| Formula | Space group | Theory | E(VB) − E(VB−1) [eV] |
|---|---|---|---|
| monoclinic C9H20Cl4N4O2Si | P21, monoclinic | r2SCAN+rVV10 | 0.00 |
| CaPbHgO4 | P2/m | r2SCAN | 0.11 |
| K2Li2CeS4 | C2/m | r2SCAN | 0.08 |
| monoclinic Ba3NF3 | P21/m, monoclinic | r2SCAN | 0.00 |
| Li5ScO4 | P2/m | r2SCAN | 0.00 |
| tetragonal MgAg2SiS4 | I-4, tetragonal | r2SCAN | 0.54 |
| orthorhombic InS (indium monosulfide) | Immm, orthorhombic | r2SCAN+rVV10 | 0.61 |
| orthorhombic MgSrBaP2 | Cmc21, orthorhombic | r2SCAN+rVV10 | 0.00 |
| triclinic C16H38I2N4O2 | P-1, triclinic | r2SCAN+rVV10 | 0.15 |
| Ca10V6O25 | P-6 | r2SCAN | 0.18 |
| cubic TaKBr6 | F-43m, cubic | r2SCAN+rVV10 | 0.00 |
| ZrRhBi | F-43m | r2SCAN | 0.00 |
| tetragonal C12H8CdN2O4S | P-421m, tetragonal | r2SCAN+rVV10 | 0.00 |
| Rb5PSe4F2 | Amm2 | r2SCAN+rVV10 | 0.10 |
| C9H14BrCl3 | P-1 | r2SCAN+rVV10 | 0.01 |
| monoclinic C4H2N3O4Rb | P21/c, monoclinic | r2SCAN+rVV10 | 0.00 |
| monoclinic SrHI2 | C2/m, monoclinic | r2SCAN+rVV10 | 0.22 |
| Al7Se10 | R32 | r2SCAN+rVV10 | 0.02 |
| LiCdSbF6 | P312 | r2SCAN | 2.48 |
| monoclinic ordered Cs0.5K1.5CuAs | Pm, monoclinic | r2SCAN+rVV10 | 0.29 |
| monoclinic PtGeO4 | P2/m, monoclinic | r2SCAN | 1.01 |
| NaLaIn2Cl6 | R3 | r2SCAN+rVV10 | 0.01 |
| orthorhombic WIn2O6 | Pnnm, orthorhombic | r2SCAN | 0.00 |
| tetragonal TiBaLi2Se4 | I-42m, tetragonal | r2SCAN+rVV10 | 0.40 |